Q: What does r2SCAN meta-GGA give for Pd2PtAu (space group R-3m)?
A: The Curie temperature is 155 K, the mean field temperature is 211 K, the Curie Weiss temperature is 210 K and the magnon bandwidth is 516 meV.

Q: What does r2SCAN meta-GGA give for In2Ni9V (space group P4/mmm)?
A: The Curie temperature is 36 K, the mean field temperature is 56 K, the Curie Weiss temperature is 53 K and the magnon bandwidth is 259 meV.